Computed values

## N3 Nb5 Ta1 [Cm]
DFT (PBEsol) results
bulk resistivity at room temperature: 27.1 micro-ohm cm

## Ga1 Pd2 Sr1 Zn1 [I$\bar{4}$m2]
r2SCAN meta-GGA results
bulk resistivity at room temperature: 14.8 micro-ohm cm

## NiAs-type PtBi [P6$_{3}$/mmc]
r2SCAN meta-GGA results
bulk resistivity at room temperature: 12.0 micro-ohm cm

## Ba2CaAl [P4mm]
DFT (PBEsol) results
bulk resistivity at room temperature: 84.6 micro-ohm cm

## Zr3C [R-3m]
r2SCAN meta-GGA results
bulk resistivity at room temperature: 58.0 micro-ohm cm